Simulation summary

## ScY3La4Se8 (space group R-3m)
r2SCAN+rVV10 results
shear modulus: 36.8 GPa
Young modulus: 95.8 GPa
Poisson's ratio (μ): 0.30
ρ_calc: 6.14 g cm⁻³
bulk modulus of elasticity: 80.7 GPa
universal anisotropic index: 3.7

## GaVAsO (space group P4/nmm)
r²SCAN results
shear modulus: 26.4 GPa
Young modulus: 70.8 GPa
Poisson's ratio (μ): 0.34
ρ_calc: 4.93 g cm⁻³
bulk modulus of elasticity: 64.6 GPa
universal anisotropic index: 2.9

## Sr2AgWO6 (space group C2/m)
r²SCAN results
shear modulus: 36.6 GPa
Young modulus: 99.0 GPa
Poisson's ratio (μ): 0.35
ρ_calc: 6.78 g cm⁻³
bulk modulus of elasticity: 102 GPa
universal anisotropic index: 1.7

## Mg6Ga5Al (space group Immm)
r²SCAN results
shear modulus: 29.9 GPa
Young modulus: 76.2 GPa
Poisson's ratio (μ): 0.27
ρ_calc: 3.91 g cm⁻³
bulk modulus of elasticity: 55.6 GPa
universal anisotropic index: 0.10

## zinc silicate (space group Pbca)
r²SCAN results
shear modulus: 45.3 GPa
Young modulus: 121 GPa
Poisson's ratio (μ): 0.33
ρ_calc: 4.59 g cm⁻³
bulk modulus of elasticity: 119 GPa
universal anisotropic index: 0.36
observed: Zn2SiO4 (willemite, R-3): density 4 g/cm³

## Zn2Au6Ca (space group P6/mmm)
r²SCAN results
shear modulus: 24.2 GPa
Young modulus: 67.0 GPa
Poisson's ratio (μ): 0.38
ρ_calc: 11.8 g cm⁻³
bulk modulus of elasticity: 95.3 GPa
universal anisotropic index: 0.55

## TiP2S8 (space group P-4n2)
r2SCAN+rVV10 results
shear modulus: 7.6 GPa
Young modulus: 20.0 GPa
Poisson's ratio (μ): 0.32
ρ_calc: 2.30 g cm⁻³
bulk modulus of elasticity: 15.4 GPa
universal anisotropic index: 3.6

## Ru4Sr3O12 (space group I4/mmm)
r²SCAN results
shear modulus: 95 GPa
Young modulus: 240 GPa

## C12H2AgBr2N4 (space group P-1)
r2SCAN+rVV10 results
shear modulus: 9.8 GPa
Young modulus: 25.1 GPa
Poisson's ratio (μ): 0.29
ρ_calc: 2.80 g cm⁻³
bulk modulus of elasticity: 15.8 GPa
universal anisotropic index: 4.2

## KSmS2 (space group R-3m)
r2SCAN+rVV10 results
shear modulus: 30.5 GPa
Young modulus: 75.3 GPa
Poisson's ratio (μ): 0.24
ρ_calc: 3.96 g cm⁻³
bulk modulus of elasticity: 46.9 GPa
universal anisotropic index: 0.55

## Zr6Hg2O (space group Fm-3m)
r²SCAN results
shear modulus: 18 GPa
Young modulus: 52 GPa

## CdBaAs2O7 (space group P-1)
r²SCAN results
shear modulus: 27.3 GPa
Young modulus: 71.8 GPa
Poisson's ratio (μ): 0.32
ρ_calc: 5.27 g cm⁻³
bulk modulus of elasticity: 62.9 GPa
universal anisotropic index: 1.1

## Sc2Mo4Si5 (space group Ibam)
r²SCAN results
shear modulus: 117 GPa
Young modulus: 290 GPa
Poisson's ratio (μ): 0.25
ρ_calc: 6.11 g cm⁻³
bulk modulus of elasticity: 190 GPa
universal anisotropic index: 0.16

## PtMgTe (space group F-43m)
r2SCAN+rVV10 results
shear modulus: 29 GPa
Young modulus: 79 GPa

## NiCo (space group R-3m)
r²SCAN results
shear modulus: 99 GPa
Young modulus: 260 GPa
observed: NiCo (fcc, Fm-3m): shear modulus 69.6 GPa, Young's modulus 183.4 GPa (tensile test)

## Co2Fe3 (space group R-3m)
r²SCAN results
shear modulus: 106 GPa
Young modulus: 270 GPa
Poisson's ratio (μ): 0.27
ρ_calc: 8.27 g cm⁻³
bulk modulus of elasticity: 193 GPa
universal anisotropic index: 0.53

## AgNiY (space group Cmcm)
r²SCAN results
shear modulus: 33.2 GPa
Young modulus: 88.5 GPa
Poisson's ratio (μ): 0.33
ρ_calc: 7.44 g cm⁻³
bulk modulus of elasticity: 87.1 GPa
universal anisotropic index: 0.38

## In3Pt2Ti2Sc (space group Amm2)
r²SCAN results
shear modulus: 56.1 GPa
Young modulus: 146 GPa
Poisson's ratio (μ): 0.30
ρ_calc: 9.66 g cm⁻³
bulk modulus of elasticity: 121 GPa
universal anisotropic index: 0.16

## Cd16RuSi15N32 (space group P1)
r²SCAN results
shear modulus: 89 GPa
Young modulus: 231 GPa

## InMgSc (space group P-62m)
r²SCAN results
shear modulus: 44 GPa
Young modulus: 107 GPa

## Ba2P2Se6 (space group P21/c)
r2SCAN+rVV10 results
shear modulus: 13.0 GPa
Young modulus: 33.8 GPa
Poisson's ratio (μ): 0.30
ρ_calc: 4.70 g cm⁻³
bulk modulus of elasticity: 27.4 GPa
universal anisotropic index: 1.6

## AgSc2C (space group R-3m)
r²SCAN results
shear modulus: 39.2 GPa
Young modulus: 102 GPa
Poisson's ratio (μ): 0.31
ρ_calc: 5.06 g cm⁻³
bulk modulus of elasticity: 86.4 GPa
universal anisotropic index: 1.4

## Pd2Ba3As3 (space group Cmcm)
r2SCAN+rVV10 results
shear modulus: 28.3 GPa
Young modulus: 72.4 GPa
Poisson's ratio (μ): 0.28
ρ_calc: 6.52 g cm⁻³
bulk modulus of elasticity: 55.0 GPa
universal anisotropic index: 0.16